Calculated properties

hybrid DFT (HSE06) predicts that NiFeCl₆ (space group C2/m, monoclinic) has a calculated smallest direct band-gap energy E_g,dir of 1.74 eV. r2SCAN+rVV10 predicts that Rb₃HI₂ (space group P-3m1, trigonal) has a calculated smallest direct band-gap energy E_g,dir of 3.95 eV and a calculated band gap with SOC of 3.73 eV. hybrid DFT (HSE06) predicts that La2MnN4 (space group Pnma) has a calculated smallest direct band-gap energy E_g,dir of 0.40 eV. hybrid DFT (HSE06) predicts that MgMnV(PO4)2F2 (space group P-1) has a calculated smallest direct band-gap energy E_g,dir of 1.52 eV.